DFT results

DFT (r2SCAN) predicts that CsSiP2O7F (P21) (remark: signs depend on the cell's orientation) has an electrons' part of the Pockels coefficient (r22) of -0.31 pm/V, an electrons' part of the Pockels coefficient (r43) of 0.26 pm/V, an electrons' part of the Pockels coefficient (r61) of 0.12 pm/V, an electrons' part of the Pockels coefficient (r32) of 0.25 pm/V, an electrons' part of the Pockels coefficient (r12) of 0.11 pm/V and an electrons' part of the Pockels coefficient (r63) of 0.04 pm/V.
r2SCAN and r2SCAN+rVV10 gives Cd2SeS (P-4m2) (remark: signs depend on the cell's orientation) an electrons' part of the Pockels coefficient (r51) of -2.48 pm/V and an electrons' part of the Pockels coefficient (r13) of -2.46 pm/V.
DFT (r2SCAN) gives MgSrSi2P4 (I-4) (remark: signs depend on the cell's orientation) an electrons' part of the Pockels coefficient (r51) of 0.99 pm/V, an electrons' part of the Pockels coefficient (r63) of -0.44 pm/V, an electrons' part of the Pockels coefficient (r13) of 0.88 pm/V and an electrons' part of the Pockels coefficient (r41) of -0.49 pm/V.
DFT (r2SCAN) gives Na3SbO3 (I-43m) (remark: signs depend on the cell's orientation) an electrons' part of the Pockels coefficient (r41) of 0.10 pm/V.
r2SCAN and r2SCAN+rVV10 predicts that AuYSe2 (Pmn21) (remark: signs depend on the cell's orientation) has an electrons' part of the Pockels coefficient (r23) of -1.14 pm/V, an electrons' part of the Pockels coefficient (r42) of -1.26 pm/V, an electrons' part of the Pockels coefficient (r13) of -0.80 pm/V, an electrons' part of the Pockels coefficient (r33) of -0.81 pm/V and an electrons' part of the Pockels coefficient (r51) of -0.73 pm/V.
r2SCAN and r2SCAN+rVV10 gives In2MgTe2Se2 (C2) (remark: signs depend on the cell's orientation) an electrons' part of the Pockels coefficient (r12) of 4.48 pm/V, an electrons' part of the Pockels coefficient (r61) of 4.73 pm/V, an electrons' part of the Pockels coefficient (r43) of -3.55 pm/V, an electrons' part of the Pockels coefficient (r32) of -3.66 pm/V, an electrons' part of the Pockels coefficient (r41) of 0.51 pm/V and an electrons' part of the Pockels coefficient (r52) of 0.46 pm/V.
DFT (r2SCAN) predicts that ZnCu2SiTe2S2 (C2) (remark: signs depend on the cell's orientation) has an electrons' part of the Pockels coefficient (r32) of 1.63 pm/V, an electrons' part of the Pockels coefficient (r63) of 1.64 pm/V, an electrons' part of the Pockels coefficient (r52) of 1.65 pm/V, an electrons' part of the Pockels coefficient (r43) of 1.73 pm/V, an electrons' part of the Pockels coefficient (r41) of 1.81 pm/V and an electrons' part of the Pockels coefficient (r22) of 1.01 pm/V.
r2SCAN and r2SCAN+rVV10 gives La2CaSe4 (I-42d) (remark: signs depend on the cell's orientation) an electrons' part of the Pockels coefficient (r41) of -0.50 pm/V and an electrons' part of the Pockels coefficient (r63) of -0.51 pm/V.
DFT (r2SCAN) gives AgBiSe2O8 (I-4) (remark: signs depend on the cell's orientation) an electrons' part of the Pockels coefficient (r13) of 1.13 pm/V, an electrons' part of the Pockels coefficient (r51) of 1.16 pm/V, an electrons' part of the Pockels coefficient (r41) of 0.01 pm/V and an electrons' part of the Pockels coefficient (r63) of 0.01 pm/V.
r2SCAN and r2SCAN+rVV10 predicts that Ba2MgBiSb (Cmc21) (remark: signs depend on the cell's orientation) has an electrons' part of the Pockels coefficient (r23) of 0.79 pm/V, an electrons' part of the Pockels coefficient (r42) of 0.77 pm/V, an electrons' part of the Pockels coefficient (r33) of 0.42 pm/V, an electrons' part of the Pockels coefficient (r13) of 0.03 pm/V and an electrons' part of the Pockels coefficient (r51) of 0.03 pm/V.
DFT (r2SCAN) gives Ga4SrBaO8 (Imm2) (remark: signs depend on the cell's orientation) an electrons' part of the Pockels coefficient (r42) of -0.46 pm/V, an electrons' part of the Pockels coefficient (r13) of -0.24 pm/V, an electrons' part of the Pockels coefficient (r33) of 0.74 pm/V, an electrons' part of the Pockels coefficient (r51) of -0.23 pm/V and an electrons' part of the Pockels coefficient (r23) of -0.45 pm/V.
DFT (r2SCAN) predicts that lithium rubidium molybdate (Cc) (remark: signs depend on the cell's orientation) has an electrons' part of the Pockels coefficient (r62) of 0.68 pm/V, an electrons' part of the Pockels coefficient (r33) of 0.90 pm/V, an electrons' part of the Pockels coefficient (r53) of -0.56 pm/V, an electrons' part of the Pockels coefficient (r31) of -0.56 pm/V, an electrons' part of the Pockels coefficient (r51) of -0.48 pm/V and an electrons' part of the Pockels coefficient (r23) of -0.33 pm/V.